Compound & Space group & Case & Method & Result \\
\hline
monoclinic Mg3 Se1 Te3 Zn1 & Cm & -1.5% biaxial strain parallel to (100) & PET-OMAD-S (machine-learned potential) & E$_{strain}$ 3.023 meV atom⁻¹; average in-plane normal stress (+ tensile, − compressive) -1.103 GPa \\
In2Ga2BAs5 & Cm & +1% uniaxial strain along [100] & PBEsol & E$_{strain}$ 0.833 meV atom⁻¹; σ (uniaxial, tension positive) 1.204 GPa \\
monoclinic S2 Se1 Te1 Zn4 & Cm & +1.2% uniaxial deformation along [100] & PET-OMat-S (machine-learned potential) & E$_{strain}$ 0.694 meV atom⁻¹; σ (uniaxial, tension positive) 0.822 GPa \\
monoclinic N3 W1 Y1 & Pm & +1.2% biaxial strain parallel to (001) & PET-OMat-S (machine-learned potential) & E$_{strain}$ 2.963 meV atom⁻¹; average in-plane normal stress (+ tensile, − compressive) 2.528 GPa \\